r2SCAN with spin–orbit coupling gives trigonal SrCrAsO₆ (P312, no. 149) a Cr orbital moment for magnetization along the c axis of -0.006 μ_B and a μ_orb of Cr (spins ∥ [1 1̄ 0]) of -0.022 μ_B.
r2SCAN+rVV10 predicts that a (0001)-oriented 1T-NbS₂ surface has a workfunction of 5.5 eV.